According to r2SCAN, KNaZrCl₆ (space group I-4, no. 82) has a density of 2.462 g/cm³, a mean distance to the nearest neighbour of 2.609 Å, a lattice constant a of 7.018 Å, a lattice constant c of 10.02 Å, a mean distance from K to its 8 nearest neighbours of 3.359 Å and a mean distance from Na to its 8 nearest neighbours of 3.238 Å.
According to r2SCAN+rVV10, C₃₉H₃₂CuIOP₂ (space group P1, no. 1) has an electrons per atom (filled shells, P 3p) of 2.8, a band centre from the valence band top (filled shells, P 3p) of -4.65 eV, an electrons per atom (filled shells, O 2p) of 3.9, a band centre from the valence band top (filled shells, O 2p) of -5.99 eV, an electrons per atom (filled shells, I 5p) of 5.6 and a band centre from the valence band top (filled shells, I 5p) of -1.33 eV.
At the r2SCAN level, Ta₄In (space group C2/m, no. 12) shows a volume of 19 Å³/atom.
At the an independent-particle absorption spectrum (r2SCAN, shifted to HSE06's gap) level, CdGeO₃ (space group C2/c, no. 15) shows a calculated height of the onset of absorption above the band gap of 0.50 eV, a birefringence at 589 nm of 0.040 and a refractive index at 589 nm of 1.89.